Calculated properties

orthorhombic SrCuInS₃ (strontium copper indium sulfide) (Cmcm, orthorhombic); MACE-MPA-0+D3(BJ) (machine-learned potential); unit cell volume (Z = 4): 484.5 Å³
monoclinic In₄SnO₈ (indium tin oxide) (C2/m, monoclinic); r²SCAN; unit cell volume (26 atoms): 374.1 Å³
rhombohedral SrBiNiTaO₆ (R3, rhombohedral); HSE; unit cell volume (hexagonal axes): 383.1 Å³; number of formula units Z: 3
α-quartz silica; Vashishta (force field); cell volume: 113.2 Å³; number of formula units Z: 3